Computed values

SevenNet-l3i5 (machine-learned potential) run on HfW₂TiSi₄ (Pmm2) finished: unit-cell volume = 125.9 Å³, number of formula units Z = 1